We ran r2SCAN on Au3 Ga5 Sr2 [Ibam] and found that its volumetric strain ΔV/V0 due to filling with H is 1.6 %, its avg. E_bind per interstitial H atom is -0.36 eV, its number of H atoms inserted per formula unit is 1, its E_hull of the H-filled phase (that phase excluded from the hull) is 39 meV atom⁻¹ and its volume increase per H atom is 3.4 Å3.